Computed values

PBE+D3(BJ) predicts that brucite MgH2O2 [P-3m1] has a volume of the unit cell of 39.75 Å³ and a number of atoms in the cell of 5.
r2SCAN predicts that K2VS2F [P-3m1, no. 164] has a unit-cell volume (12 atoms) of 241.3 Å³.
HISS predicts that LiHg2TlS4 [I-42m, no. 121] has a unit cell volume (16 atoms) of 389.2 Å³.
PBEsol predicts that Heusler FeCo2In [Fm-3m, no. 225] has a volume of the conventional unit cell (Z = 4) of 203.7 Å³.
r2SCAN gives CoNb6 [I4/mmm, no. 139] a conventional cell volume (14 atoms) of 235.6 Å³.
rVV10 gives Zn2In2S5 [R3m, no. 160] a unit cell volume (hexagonal axes) of 618.0 Å³, a number of formula units Z of 3 and a volume per atom of 22.89 Å³.
r2SCAN+U predicts that CoMnO3 [C2/m, no. 12] has a cell volume (Z = 4) of 200.8 Å³.
LDA gives Tl2PtIBr5 [I4mm, no. 107] a unit cell volume (18 atoms) of 510.6 Å³ and a volume per atom of 28.37 Å³.
r2SCAN predicts that Cd2SnGeP4 [I-4] has a conventional cell volume of 383.5 Å³, a number of formula units Z of 2 and a volume per atom of 23.97 Å³.
optB86b-vdW gives P-phase sodium niobate a unit cell volume (40 atoms) of 477.2 Å³.
PBEsol predicts that Ru4RhAl [P-6m2] has a unit cell volume of 80.75 Å³, a number of formula units Z of 1 and a volume per atom of 13.46 Å³.
r2SCAN predicts that BaCdTl [Pnma, no. 62] has a volume of the unit cell (12 atoms) of 397.3 Å³ and a volume per atom of 33.11 Å³.